Calculated properties

Formula	Symmetry	Method	Conventional cell volume [Å³]	Number of formula units Z	Volume per atom [Å³]
BaS3 (barium sulfide)	P2_12_12, #18	r2SCAN+rVV10	424.3	4	26.52